{"formula": "SSn4Te7", "sg": "P3m1", "xc": "rev-vdW-DF2", "volume of the unit cell [Å³]": 369.1, "number of formula units Z": 1}
{"formula": "Br3Mg2MnP", "sg": "Pmm2", "xc": "r²SCAN", "volume of the unit cell [Å³]": 392.3, "number of atoms in the cell": 14, "volume per atom [Å³]": 28.02}
{"formula": "Ba3Bi2Se6", "sg": "C2/m", "xc": "r²SCAN+rVV10", "volume of the unit cell (44 atoms) [Å³]": 1445}
{"formula": "BaCd2C3N6", "sg": "C2/m", "xc": "PBEsol", "volume of the unit cell [Å³]": 355.9, "number of atoms in the cell": 24, "volume per atom [Å³]": 14.83}
{"formula": "GaNaSeTe", "sg": "P-6m2", "xc": "PBE+D3(BJ)", "volume of the unit cell [Å³]": 237.3, "number of atoms in the cell": 8, "volume per atom [Å³]": 29.67}
{"formula": "Br6InRbZn", "sg": "P312", "xc": "vdW-DF3-opt2", "volume of the unit cell [Å³]": 304.3, "number of atoms in the cell": 9}
{"formula": "fcc copper", "xc": "PBEsol", "volume of the unit cell [Å³]": 45.04, "number of atoms in the cell": 4}
{"formula": "IrNi16Rh3W4", "sg": "P-43m", "xc": "MACE-MPA-0 (machine-learned potential)", "volume of the unit cell (24 atoms) [Å³]": 288.4}
{"formula": "Rb3Te4V", "sg": "I-43m", "xc": "LDA", "volume of the unit cell [Å³]": 595.3, "number of atoms in the cell": 16, "volume per atom [Å³]": 37.21}
{"formula": "CdDyGa", "sg": "P-62m", "xc": "r²SCAN", "volume of the unit cell (Z = 3) [Å³]": 196.1, "volume per atom [Å³]": 21.79}
{"formula": "famatinite-type AsCu3Se4", "xc": "r²SCAN", "volume of the unit cell (16 atoms) [Å³]": 342.5}
{"formula": "WC-type hafnium(III) nitride", "xc": "r²SCAN", "volume of the unit cell [Å³]": 23.64, "number of formula units Z": 1}
{"formula": "Ag2CeCl8Na", "sg": "P2/m", "xc": "r²SCAN+rVV10", "volume of the unit cell (Z = 1) [Å³]": 309.0}
{"formula": "C4Ti3Zr", "sg": "Pmmm", "xc": "HSEsol", "volume of the unit cell [Å³]": 84.51, "number of formula units Z": 1}
{"formula": "At3Y", "sg": "C2/m", "xc": "r²SCAN+rVV10", "volume of the unit cell (Z = 4) [Å³]": 726.4, "volume per atom [Å³]": 45.40}
{"formula": "AsKZn", "sg": "P6_3/mmc", "xc": "r²SCAN", "volume of the unit cell (6 atoms) [Å³]": 157.3, "volume per atom [Å³]": 26.22}
{"formula": "Ca2MgPd2", "sg": "Immm", "xc": "vdW-DF-cx", "volume of the unit cell (Z = 2) [Å³]": 221.7}
{"formula": "GeSc2Sn", "sg": "C2/m", "xc": "r²SCAN", "volume of the unit cell [Å³]": 683.2, "number of formula units Z": 8}
{"formula": "In3N4Y", "sg": "Cmmm", "xc": "r²SCAN", "volume of the unit cell [Å³]": 209.9, "number of formula units Z": 2, "volume per atom [Å³]": 13.12}
{"formula": "CuHfO3", "sg": "R3c", "xc": "PBEsol", "volume of the unit cell (hexagonal axes, 30 atoms) [Å³]": 336.3, "volume per atom [Å³]": 11.21}
{"formula": "ScTiP", "sg": "P4/nmm", "xc": "GAM", "volume of the unit cell (6 atoms) [Å³]": 96.63, "volume per atom [Å³]": 16.10}
{"formula": "Cs2HfO12W3", "sg": "C2", "xc": "r²SCAN", "volume of the unit cell (Z = 2) [Å³]": 574.2}
{"formula": "Ca2ZnSb2", "sg": "Pm", "xc": "r²SCAN", "volume of the unit cell (Z = 9) [Å³]": 1249, "volume per atom [Å³]": 27.76}
{"formula": "As4BeCdSi2", "sg": "I-4", "xc": "PET-OMAD-S (machine-learned potential)", "volume of the unit cell (Z = 2) [Å³]": 338.8}
{"formula": "Co2FeNRh", "sg": "P4/mmm", "xc": "r²SCAN", "volume of the unit cell (5 atoms) [Å³]": 54.35, "volume per atom [Å³]": 10.87}
{"formula": "Al2GaGe3P3S3", "sg": "P31m", "xc": "LDA", "volume of the unit cell (12 atoms) [Å³]": 252.3}
{"formula": "BiIn2Sb3", "sg": "P-6m2", "xc": "r²SCAN", "volume of the unit cell (Z = 1) [Å³]": 172.7}
{"formula": "Ta5W2", "sg": "R-3m", "xc": "r²SCAN+rVV10", "volume of the unit cell (hexagonal axes, 21 atoms) [Å³]": 360.9}
{"formula": "AlCm3TiS7", "sg": "P6_3", "xc": "r²SCAN", "volume of the unit cell [Å³]": 517.7, "number of atoms in the cell": 24}
{"formula": "MoAs", "sg": "Cmcm", "xc": "PBEsol", "volume of the unit cell [Å³]": 129.0, "number of atoms in the cell": 8}
{"formula": "IrO4W", "sg": "I4_1md", "xc": "PBEsol", "volume of the unit cell (24 atoms) [Å³]": 263.3, "volume per atom [Å³]": 10.97}
{"formula": "Bi3Cu3Si2", "sg": "P1", "xc": "r²SCAN+rVV10", "volume of the unit cell (80 atoms) [Å³]": 1742}